First-principles data

According to DFT (r2SCAN), AuZn₂Ga (space group R3m) has a unit cell volume (hexagonal axes) of 208.3 Å³ and a number of formula units Z of 3. According to DFT (PBEsol), Pt₂Te (space group P6₃/mmc) has a unit cell volume (6 atoms) of 115.0 Å³.